Mo2BP in P6_3/mmc, #194
functional: LDA
unit-cell volume: 99.53 Å³
number of atoms in the cell: 8
volume per atom: 12.44 Å³

Ra2BaZrO5 in Ima2, #46
functional: r2SCAN
unit-cell volume (36 atoms): 712.1 Å³
volume per atom: 19.78 Å³

CaCu4As2 in P4_2/mnm, #136
functional: PET-OMat-S (machine-learned potential)
volume of the unit cell: 221.9 Å³
number of atoms in the cell: 14
volume per atom: 15.85 Å³

Pb2ZrHfO6 in R3m, #160
functional: r2SCAN
unit cell volume (hexagonal axes): 434.6 Å³
number of atoms in the cell: 30
volume per atom: 14.49 Å³

NbCoSi in F-43m, #216
functional: PBEsol
volume of the unit cell (12 atoms): 172.9 Å³
volume per atom: 14.40 Å³

HfRh2B2 in Cc, #9
functional: r2SCAN
cell volume: 235.0 Å³
number of atoms in the cell: 20
volume per atom: 11.75 Å³

PbCuF6 in P-1, #2
functional: r2SCAN
unit cell volume: 110.2 Å³
number of formula units Z: 1

V7Ir in Im-3m
functional: PBEsol
cell volume: 207.2 Å³
number of formula units Z: 2